First-principles data

Crystal, Space group, Theory, Monolayer thickness between outermost atomic centers [Å], Bulk interlayer spacing [Å], Shortest interlayer contact [Å]
Cl4LiPd, P-1, r2SCAN+rVV10, 2.77, 5.66, 3.51
CeSSe2, P2_1/m, r2SCAN+rVV10, 6.20, 9.28, 3.95